First-principles data

DFT-r2SCAN gives Ca2Rh3IrGe4 (space group P-4m2) a density of states at the Fermi energy including spin-orbit interaction of 0.27 per eV per atom.
DFT-r2SCAN predicts that Mo2CoPt8 (space group C2/m) has a density of states at the Fermi energy including spin-orbit interaction of 0.79 per eV per atom.
DFT-r2SCAN predicts that YbCo2Si2 (space group I4/mmm) has a density of states at the Fermi energy including spin-orbit interaction of 1.06 per eV per atom.
DFT-r2SCAN gives Sc5Ni2Sn (space group I4/mcm) a density of states at the Fermi energy including spin-orbit interaction of 1.04 per eV per atom.
r2SCAN+rVV10 predicts that BaAg2IrBr8 (space group P-1) has a density of states at the Fermi energy including spin-orbit interaction of 0.63 per eV per atom.
DFT-r2SCAN gives Ba2PtAu (space group Fm-3m) a density of states at the Fermi energy including spin-orbit interaction of 0.49 per eV per atom.
DFT-r2SCAN gives Ba2PdPt3Ga4 (space group P-4m2) a density of states at the Fermi energy including spin-orbit interaction of 0.51 per eV per atom.
r2SCAN+rVV10 predicts that Ti2SbS6 (space group C2/m) has a density of states at the Fermi energy including spin-orbit interaction of 0.23 per eV per atom.
DFT-r2SCAN gives Na2Tl2IrO6 (space group C2/m) a density of states at the Fermi energy including spin-orbit interaction of 0.28 per eV per atom.
DFT-r2SCAN predicts that Ir2TaSi (space group Cmcm) has a density of states at the Fermi energy including spin-orbit interaction of 0.37 per eV per atom and a spin-orbit-corrected cohesive energy E_coh of 6.96 eV per atom.
DFT-r2SCAN gives Sc8RuBi2 (space group Immm) a density of states at the Fermi energy including spin-orbit interaction of 0.69 per eV per atom.
DFT-r2SCAN gives Ca2PaPuN4 (space group P2/m) a density of states at the Fermi energy including spin-orbit interaction of 0.15 per eV per atom.
r2SCAN+rVV10 predicts that Ba2YBi2 (space group Ibam) has a density of states at the Fermi energy including spin-orbit interaction of 0.37 per eV per atom.
DFT-r2SCAN gives La2MgIr2 (space group Immm) a density of states at the Fermi energy including spin-orbit interaction of 0.62 per eV per atom and a spin-orbit-corrected cohesive energy E_coh of 5.10 eV per atom.
DFT-r2SCAN predicts that TiAu2Zn (space group P4/mmm) has a density of states at the Fermi energy including spin-orbit interaction of 0.51 per eV per atom.
r2SCAN+rVV10 gives La5Bi4S (space group Immm) a density of states at the Fermi energy including spin-orbit interaction of 0.33 per eV per atom.
DFT-r2SCAN predicts that SrPt2CuGa4 (space group R-3m) has a density of states at the Fermi energy including spin-orbit interaction of 0.37 per eV per atom.
DFT-r2SCAN gives Sr2Pd3AlSn4 (space group P-4m2) a density of states at the Fermi energy including spin-orbit interaction of 0.40 per eV per atom.
DFT-r2SCAN gives U2Al3C4 (space group P63/mmc) a density of states at the Fermi energy including spin-orbit interaction of 0.81 per eV per atom.
DFT-r2SCAN predicts that CaYbFeN2 (space group C2/m) has a density of states at the Fermi energy including spin-orbit interaction of 1.14 per eV per atom.
DFT-r2SCAN predicts that Y2RhIr (space group P4/mmm) has a density of states at the Fermi energy including spin-orbit interaction of 0.31 per eV per atom and a spin-orbit-corrected cohesive energy E_coh of 5.81 eV per atom.
DFT-r2SCAN gives Sr3Ag2Sn4 (space group C2/m) a density of states at the Fermi energy including spin-orbit interaction of 0.54 per eV per atom.
DFT-r2SCAN predicts that Tl2RhW3O12 (space group C2/m) has a density of states at the Fermi energy including spin-orbit interaction of 0.04 per eV per atom.
DFT-r2SCAN gives Y2RhPt5 (space group Pbam) a density of states at the Fermi energy including spin-orbit interaction of 0.89 per eV per atom and a spin-orbit-corrected cohesive energy E_coh of 5.83 eV per atom.